First-principles data

We ran HSE06+SOC on free carriers (electrons) in Sr₃Ga₃TaSi₂O₁₄ (P321) and found that its Seebeck coefficient at 300 K (doping 1e+18 per cm³) is -443 μV/K, its Seebeck coefficient at 300 K (doping 1e+19 per cm³) is -250 μV/K, its Seebeck coefficient at 300 K (doping 1e+20 per cm³) is -96 μV/K and its Seebeck coefficient at 300 K (doping 1e+21 per cm³) is -36 μV/K. When KV₁₀S₁₆ (potassium vanadium sulfide) (P2/c) is calculated with r2SCAN meta-GGA, the field gradient Vzz (K) is -0.49 ×10²¹ V/m², the field gradient's asymmetry (K) is 0.29, the quadrupole coupling size (K) is 0.707 MHz and the highest NQR line (K) is 0.359 MHz.